r²SCAN gives AgPdSnSe4 [Imma] a plasma frequency of 2.53 eV, an rms band velocity at the Fermi level of 4.19 ×10⁵ m/s, a bulk resistivity × electron mean free path of 33.5 ×10⁻¹⁶ Ω m², a smallest intraband plasma frequency of 2.27 eV, a maximum Drude plasma frequency of 2.86 eV and a product of resistivity and electron mean free path along the most favourable axis of 24.5 ×10⁻¹⁶ Ω m².
r²SCAN gives BaAg6In4 [P-6] a plasma frequency of 5.08 eV, an rms band velocity at the Fermi level of 7.02 ×10⁵ m/s, a bulk resistivity × electron mean free path of 14.6 ×10⁻¹⁶ Ω m², a smallest intraband plasma frequency of 4.74 eV, a maximum Drude plasma frequency of 5.69 eV and a product of resistivity and electron mean free path along the most favourable axis of 12.5 ×10⁻¹⁶ Ω m².
r²SCAN predicts that Zr3AuZn2 [P4/mmm] has a plasma frequency of 3.22 eV, an rms band velocity at the Fermi level of 3.25 ×10⁵ m/s, a bulk resistivity × electron mean free path of 16.8 ×10⁻¹⁶ Ω m², a smallest intraband plasma frequency of 2.64 eV, a maximum Drude plasma frequency of 3.47 eV and a product of resistivity and electron mean free path along the most favourable axis of 14.8 ×10⁻¹⁶ Ω m².
r²SCAN predicts that Rh2PdAl3 [P4/mmm] has a plasma frequency of 5.29 eV, an rms band velocity at the Fermi level of 6.94 ×10⁵ m/s, a bulk resistivity × electron mean free path of 14.0 ×10⁻¹⁶ Ω m², a smallest intraband plasma frequency of 4.44 eV, a maximum Drude plasma frequency of 6.68 eV and a product of resistivity and electron mean free path along the most favourable axis of 9.68 ×10⁻¹⁶ Ω m².
r²SCAN gives Pd8GaSn2 [Immm] a plasma frequency of 5.45 eV, an rms band velocity at the Fermi level of 7.14 ×10⁵ m/s, a bulk resistivity × electron mean free path of 12.3 ×10⁻¹⁶ Ω m², a smallest intraband plasma frequency of 4.71 eV, a maximum Drude plasma frequency of 5.89 eV and a product of resistivity and electron mean free path along the most favourable axis of 10.6 ×10⁻¹⁶ Ω m².
r²SCAN predicts that Ni2Ir [C2/m] has a plasma frequency of 4.92 eV, an rms band velocity at the Fermi level of 3.15 ×10⁵ m/s, a bulk resistivity × electron mean free path of 7.50 ×10⁻¹⁶ Ω m², a smallest intraband plasma frequency of 3.98 eV, a maximum Drude plasma frequency of 5.83 eV and a product of resistivity and electron mean free path along the most favourable axis of 5.52 ×10⁻¹⁶ Ω m².
r²SCAN gives Pd3PtAg4 [Immm] a plasma frequency of 6.19 eV, an rms band velocity at the Fermi level of 7.18 ×10⁵ m/s, a bulk resistivity × electron mean free path of 9.92 ×10⁻¹⁶ Ω m², a smallest intraband plasma frequency of 5.45 eV, a maximum Drude plasma frequency of 6.87 eV and a product of resistivity and electron mean free path along the most favourable axis of 7.60 ×10⁻¹⁶ Ω m².
r²SCAN gives MoPd6Ga [P4/mmm] a plasma frequency of 2.78 eV, an rms band velocity at the Fermi level of 3.16 ×10⁵ m/s, a bulk resistivity × electron mean free path of 22.6 ×10⁻¹⁶ Ω m², a smallest intraband plasma frequency of 1.80 eV, a maximum Drude plasma frequency of 3.16 eV and a product of resistivity and electron mean free path along the most favourable axis of 17.7 ×10⁻¹⁶ Ω m².
r²SCAN gives CuAl3 [P42/n] a plasma frequency of 5.91 eV, an rms band velocity at the Fermi level of 8.23 ×10⁵ m/s, a bulk resistivity × electron mean free path of 12.6 ×10⁻¹⁶ Ω m², a smallest intraband plasma frequency of 5.33 eV, a maximum Drude plasma frequency of 6.18 eV and a product of resistivity and electron mean free path along the most favourable axis of 11.7 ×10⁻¹⁶ Ω m².
r²SCAN predicts that BaNi2Zn3 [Cmcm] has a plasma frequency of 3.00 eV, an rms band velocity at the Fermi level of 3.48 ×10⁵ m/s, a bulk resistivity × electron mean free path of 20.5 ×10⁻¹⁶ Ω m², a smallest intraband plasma frequency of 2.92 eV, a maximum Drude plasma frequency of 3.11 eV and a product of resistivity and electron mean free path along the most favourable axis of 19.2 ×10⁻¹⁶ Ω m².
r²SCAN gives Ta2Co5AlB2 [P4/mbm] a plasma frequency of 2.48 eV, an rms band velocity at the Fermi level of 2.29 ×10⁵ m/s, a bulk resistivity × electron mean free path of 20.6 ×10⁻¹⁶ Ω m², a smallest intraband plasma frequency of 1.67 eV, a maximum Drude plasma frequency of 3.60 eV and a product of resistivity and electron mean free path along the most favourable axis of 11.0 ×10⁻¹⁶ Ω m².
r²SCAN+U gives Sr3LaTi4O12 [Amm2] a plasma frequency of 2.15 eV, an rms band velocity at the Fermi level of 3.82 ×10⁵ m/s, a bulk resistivity × electron mean free path of 41.3 ×10⁻¹⁶ Ω m², a smallest intraband plasma frequency of 2.06 eV, a maximum Drude plasma frequency of 2.28 eV and a product of resistivity and electron mean free path along the most favourable axis of 38.2 ×10⁻¹⁶ Ω m².